compound; space group; functional; remark; elastic modulus C11 [GPa]; elastic modulus C12 [GPa]; elastic modulus C13 [GPa]; elastic modulus C33 [GPa]; elastic modulus C44 [GPa]
Al₈Co; #139; hybrid DFT (HSE06); doubtful: the cell is unstable against strain in DFT; 74.61; 157.1; 75.50; 167.0; 14.18